First-principles data

When SrRhNiBiSb (P4/nmm, No. 129) ((1,1) superlattice) is calculated with mBEEF (remark: doubtful: it includes the strain energy of another functional's geometry), the formation energy is -0.63 eV/atom.